## Al1 Mg1 Ni2 (space group P4/mmm)
LDA results
formation enthalpy: -0.46 eV atom⁻¹

## In1 Mo2 O8 Sc1 (space group P$\bar{3}$m1)
TM results
formation enthalpy: -2.16 eV atom⁻¹

## Ca1 F5 Fe1 (space group P2$_{1}$/c)
r²SCAN+U results
formation enthalpy: -3.32 eV atom⁻¹

## Ir1 Ti2 V2 (space group I4/mmm)
PET-OMAD-S (machine-learned potential) results
formation enthalpy: -0.44 eV atom⁻¹

## KAgTe (space group P63/mmc)
r²SCAN+rVV10 results
formation enthalpy: -0.74 eV atom⁻¹

## Co2 Hg1 Rh1 Sc4 (space group R$\bar{3}$m)
PET-OMat-S (machine-learned potential) results
formation enthalpy: -0.46 eV atom⁻¹

## ZrW4O12 (space group I4/mmm)
r²SCAN+U results
formation enthalpy: -2.32 eV atom⁻¹

## PtAg4 (space group I4/m)
SOGGA results
remark: doubtful: it includes the strain energy of another functional's geometry
formation enthalpy: 0.03 eV atom⁻¹